First-principles data

Q: What does hybrid DFT (HSE06) give for Ba3Sr2Ti5O15 (space group C2/m, No. 12)?
A: The volume of the unit cell is 613.5 Å³, the number of formula units Z is 2 and the volume per atom is 12.27 Å³.

Task: estimate the DFT (r2SCAN) result for CuSnP2 (space group I-42d).
Answer: conventional cell volume (Z = 4) 336.8 Å³ and volume per atom 21.05 Å³

Q: What does DFT (r2SCAN) give for Mo2Pd (space group C2/m, No. 12)?
A: The cell volume V (18 atoms) is 277.6 Å³ and the volume per atom is 15.42 Å³.

Q: What does mBEEF give for Hf3Pt3Ge2C (space group I-4m2)?
A: The cell volume is 319.6 Å³ and the number of formula units Z is 2.

Task: estimate the PET-OMAD-S (machine-learned potential) result for ordered Cs0.2Rb0.8I (space group Immm, No. 71).
Answer: conventional cell volume 999.0 Å³ and number of atoms in the cell 20

Task: estimate the r2SCAN+rVV10 result for PbNdInCl6 (space group P-31c, No. 163).
Answer: unit cell volume (18 atoms) 595.3 Å³

Q: What does r2SCAN+D3(BJ) give for SbSe (space group C2/m, No. 12)?
A: The conventional cell volume (Z = 4) is 233.8 Å³ and the volume per atom is 29.23 Å³.

Task: estimate the DFT (r2SCAN) result for YCu2Al5 (space group Immm, No. 71).
Answer: volume of the conventional unit cell 267.0 Å³ and number of atoms in the cell 16